First-principles data

r2SCAN gives YRh$_{2}$Ge (I4/mmm) an Y 4d PDOS per atom integrated over occupied states of 2.2, a mean energy of the filled yttrium 4d states measured from the Fermi level of -3.21 eV, a Rh 4d PDOS per atom integrated over occupied states of 8.4, a mean energy of the filled rhodium 4d states measured from the Fermi level of -2.65 eV, a Ge 4s PDOS per atom integrated over occupied states of 1.4 and a mean energy of the filled germanium 4s states measured from the Fermi level of -9.37 eV. r2SCAN gives L10 VPt a V 3d PDOS per atom integrated over occupied states of 3.9, a mean energy of the filled vanadium 3d states measured from the Fermi level of -1.89 eV, a Pt 5d PDOS per atom integrated over occupied states of 8.8 and a mean energy of the filled platinum 5d states measured from the Fermi level of -4.38 eV. r2SCAN gives YScAu$_{2}$ (P4/mmm) an Y 4d PDOS per atom integrated over occupied states of 2.2, a mean energy of the filled yttrium 4d states measured from the Fermi level of -2.51 eV, a Sc 3d PDOS per atom integrated over occupied states of 1.9, a mean energy of the filled scandium 3d states measured from the Fermi level of -2.44 eV, an Au 5d PDOS per atom integrated over occupied states of 9.6 and a mean energy of the filled gold 5d states measured from the Fermi level of -5.10 eV. r2SCAN gives CaLa$_{3}$Mg$_{2}$ (P4/mmm) a La 5d PDOS per atom integrated over occupied states of 2.7, a mean energy of the filled lanthanum 5d states measured from the Fermi level of -0.92 eV, a La 4f PDOS per atom integrated over occupied states of 0.1 and a mean energy of the filled lanthanum 4f states measured from the Fermi level of -0.56 eV. r²SCAN+rVV10 gives C11H11ClN2O3 (P-1) a N 2p PDOS per atom integrated over occupied states of 3.5, an occupied N 2p band center relative to the valence band maximum of -4.10 eV, a Cl 3p PDOS per atom integrated over occupied states of 5.1 and an occupied Cl 3p band center relative to the valence band maximum of -3.20 eV. r2SCAN predicts that La$_{2}$AgZn$_{3}$ (Fmmm) has a Zn 3d PDOS per atom integrated over occupied states of 9.9 and a mean energy of the filled zinc 3d states measured from the Fermi level of -7.32 eV. r2SCAN gives RbPdF$_{4}$ (C2/c) a Rb 4p PDOS per atom integrated over occupied states of 6.0, an occupied Rb 4p band center relative to the valence band maximum of -8.89 eV, a Pd 4d PDOS per atom integrated over occupied states of 7.9, an occupied Pd 4d band center relative to the valence band maximum of -2.86 eV, a F 2p PDOS per atom integrated over occupied states of 5.6 and an occupied F 2p band center relative to the valence band maximum of -3.72 eV. r2SCAN predicts that YbPdIn$_{4}$ (Cmcm) has an Yb 5d PDOS per atom integrated over occupied states of 1.8, a mean energy of the filled ytterbium 5d states measured from the Fermi level of -3.17 eV, an Yb 4f PDOS per atom integrated over occupied states of 13.8, a mean energy of the filled ytterbium 4f states measured from the Fermi level of -0.33 eV, a Pd 4d PDOS per atom integrated over occupied states of 9.3 and a mean energy of the filled palladium 4d states measured from the Fermi level of -3.49 eV.